- RbAu(SO$_{4}$)$_{2}$ in P$\bar{1}$, No. 2, at 300 K: r2SCAN median relaxation time of heat-carrying phonons along the lowest-κ direction 4.7 ps